B0.66Ba0.24Y0.1O0.647N0.488 glass; r2SCAN+rVV10 (remark: a learned potential made the glass); average nearest-neighbor bond length: 2.158 Å; per-atom formation energy: -2.131 eV/atom